DFT results

compound	symmetry	theory	remark	result
ordered ZnSe0.5Te0.5	Pmmm	vdW-DF-cx	-	volume of the unit cell 83.75 Å³; number of atoms in the cell 4; volume per atom 20.94 Å³
magnesium mercury telluride MgHg2Te3	Imm2	r2SCANh	-	unit cell volume (Z = 2) 415.2 Å³
zinc gold tantalum oxide Zn2Au3TaO6	C2/m	r2SCAN	-	unit cell volume (24 atoms) 312.2 Å³; volume per atom 13.01 Å³
Cs4InSbBr12	P4/mmm	r2SCAN+rVV10	-	volume of the conventional unit cell (18 atoms) 622.4 Å³
Hg	C2/m	optB88-vdW	-	unit cell volume (6 atoms) 181.9 Å³; volume per atom 30.32 Å³
barium tin sulfide BaSnS3	Pnma	HSE06+D3	-	cell volume V (Z = 4) 467.8 Å³
TiGeSb	P4/nmm	r2SCAN	-	unit-cell volume (Z = 2) 112.9 Å³; volume per atom 18.81 Å³
Sc6SnGe2Te3	C2/m	r2SCAN	-	unit-cell volume 580.8 Å³; number of formula units Z 2
ZnScIrPt intermetallic	F-43m	SCAN+rVV10	-	volume of the unit cell 237.4 Å³; number of atoms in the cell 16
Y2Si2O7	Fd-3m	MACE-MPA-0 (machine-learned potential)	-	volume of the unit cell (88 atoms) 916.8 Å³; volume per atom 10.42 Å³
lithium lanthanum carbide Li2La3C	I4/mmm	r2SCAN	-	unit-cell volume (12 atoms) 339.1 Å³
cesium calcium zinc sulfide Cs2CaZn2S4	C2/m	PBE0	-	unit cell volume 485.2 Å³; number of atoms in the cell 18; volume per atom 26.95 Å³
Zn8Pb intermetallic	I4/mmm	SevenNet-l3i5 (machine-learned potential)	-	volume of the conventional unit cell 310.6 Å³; number of atoms in the cell 18; volume per atom 17.25 Å³
HfZrTi2O8	C222	MACE-MPA-0 (machine-learned potential)	-	volume of the conventional unit cell 317.1 Å³; number of formula units Z 2
copper gallium oxide Cu3GaO3	P1	r2SCAN	-	conventional cell volume 758.1 Å³; number of formula units Z 10
Ti5CN4	I4/m	LDA	-	conventional cell volume (Z = 2) 185.4 Å³; volume per atom 9.270 Å³
PdCu4Au5 intermetallic	P4/mmm	r2SCAN	-	unit-cell volume 148.5 Å³; number of atoms in the cell 10
TiHfCN	P4/mmm	PBE	-	conventional cell volume (4 atoms) 44.22 Å³
vanadium nitride V3N2	R-3c	r2SCAN+rVV10	-	cell volume (hexagonal axes) 289.8 Å³; number of atoms in the cell 30
rubidium silver oxide Rb3AgO2	Ibam	r2SCAN	-	volume of the conventional unit cell (24 atoms) 573.8 Å³
RbCu(SO4)2	P321	r2SCAN	-	unit-cell volume (Z = 1) 170.8 Å³
BaLa intermetallic	P-6m2	r2SCAN	-	unit cell volume (2 atoms) 94.55 Å³
OsSbS	P21/c	vdW-DF3-opt2	-	cell volume V 225.0 Å³; number of atoms in the cell 12
CrB-type ZrNi	-	PW91	-	unit-cell volume 134.2 Å³; number of formula units Z 4
TiCo4Au	F-43m	r2SCAN	doubtful	cell volume (Z = 4) 304.8 Å³
lutetium indium fluoride Lu2InF7	Cmm2	HSE06	-	volume of the unit cell 340.0 Å³; number of atoms in the cell 20
potassium tin hydride K2SnH6	Fm-3m	r2SCAN	-	unit cell volume (Z = 4) 553.7 Å³
CuAuZnPbSe4	I-4	BEEF-vdW	-	conventional cell volume (16 atoms) 432.3 Å³
TiWAl6	C2/m	PET-OMat-S (machine-learned potential)	-	cell volume (16 atoms) 246.5 Å³; volume per atom 15.41 Å³
rutile TiO2	P42/mnm	SevenNet-l3i5+D3(BJ) (machine-learned potential)	-	conventional cell volume 63.09 Å³; number of atoms in the cell 6; volume per atom 10.51 Å³
TiCo6Al6 intermetallic	Immm	EAM (force field)	doubtful: it relaxed to a cell whose proportions differ from the given one's by over 8%	unit cell volume (Z = 2) 379.9 Å³; volume per atom 14.61 Å³
wurtz-stannite Li2CdSiS4	-	r2SCAN	-	unit cell volume 330.6 Å³; number of atoms in the cell 16; volume per atom 20.66 Å³